DFT results

According to DFT (r2SCAN), Rh3S4 [Fd-3m] has an ε2 at 3 eV excluding the intraband (Drude) term of 11 and an ε2 at 5 eV excluding the intraband (Drude) term of 7.6.
At the DFT (r2SCAN) level, YZrAu6 [Pmm2] shows a real part of the dielectric constant at a wavelength of 633 nm of -0.05 and an ε″(633 nm) of 15.